{"formula": "rock-salt HgSe", "sg": "Fm-3m", "xc": "HSE06", "volume of the conventional unit cell (Z = 4) [Å³]": 188.2}
{"formula": "half-Heusler yttrium palladium bismuthide", "sg": "F-43m", "xc": "PET-OMat-S (machine-learned potential)", "volume of the conventional unit cell (Z = 4) [Å³]": 305.4}
{"formula": "Sr2Nb2O7", "sg": "Cmc21", "xc": "PBEsol", "volume of the conventional unit cell (Z = 4) [Å³]": 602.8}
{"formula": "Li5(O2)F3", "sg": "P-6m2", "xc": "r²SCAN", "volume of the conventional unit cell (10 atoms) [Å³]": 81.60, "volume per atom [Å³]": 8.160}
{"formula": "Ba4PdAu2", "sg": "C2/m", "xc": "r²SCAN", "volume of the conventional unit cell (Z = 2) [Å³]": 572.6}
{"formula": "Nb3P4", "sg": "Immm", "xc": "optB86b-vdW", "volume of the conventional unit cell (Z = 2) [Å³]": 218.4}
{"formula": "ScB3C3", "sg": "P63/mcm", "xc": "r²SCAN", "volume of the conventional unit cell [Å³]": 143.9, "number of atoms in the cell": 14}
{"formula": "NaBa4Sb3O12", "sg": "Im-3m", "xc": "RPBE", "volume of the conventional unit cell (40 atoms) [Å³]": 613.2}